According to DFT (r2SCAN), AuPb4 in Ccce, #68 has a unit cell volume (Z = 4) of 582.8 Å³.
According to r2SCAN+rVV10, Br4CsNbS in C2, #5 has a unit cell volume of 451.4 Å³ and a number of atoms in the cell of 14.
According to r2SCAN+rVV10, La2O6SnSr in R-3, #148 has a unit cell volume (hexagonal axes) of 462.4 Å³ and a number of formula units Z of 3.
At the r2SCAN+rVV10 level, Tl5Y3 in Cmcm, #63 shows a unit cell volume (32 atoms) of 837.8 Å³.
According to r2SCAN+rVV10, PbS4W in I4_1/a, #88 has a unit cell volume (Z = 4) of 602.6 Å³ and a volume per atom of 25.11 Å³.
At the vdW-DF3-opt1 level, AsGaIn3Sb3 in Pmm2, #25 shows a unit cell volume (8 atoms) of 253.1 Å³.
According to DFT (r2SCAN), BiInSn in Pnma, #62 has a unit cell volume of 353.1 Å³ and a number of formula units Z of 4.
According to r2SCAN+rVV10, rhombohedral Bi2Te3 has a unit cell volume (hexagonal axes, Z = 3) of 525.9 Å³.
At the DFT (PBEsol) level, Ag2HgI4 in P-42m shows a unit cell volume of 253.2 Å³, a number of atoms in the cell of 7 and a volume per atom of 36.18 Å³.
According to DFT (PBEsol), Ta2TiW2 in C2/m, #12 has a unit cell volume (10 atoms) of 164.6 Å³ and a volume per atom of 16.46 Å³.
At the DFT (r2SCAN) level, NaInF3 in C2/m shows a unit cell volume (Z = 4) of 314.2 Å³.
At the DFT (PBEsol) level, CoNiRu in I4mm, #107 shows a unit cell volume (Z = 2) of 68.12 Å³.
At the PET-OMat-S (machine-learned potential) level, Mn5FeCo6 in Cmmm shows a unit cell volume of 279.2 Å³, a number of formula units Z of 2 and a volume per atom of 11.63 Å³.
At the DFT (PBEsol) level, HgSe2Te4Zn5 in P3m1, #156 shows a unit cell volume of 325.3 Å³ and a number of formula units Z of 1.
According to DFT (r2SCAN), C6La in P6/mmm, #191 has a unit cell volume (Z = 1) of 78.75 Å³.
According to r2SCAN+U, Cr7O48SbSr16W8 in P1, #1 has a unit cell volume of 988.8 Å³ and a number of atoms in the cell of 80.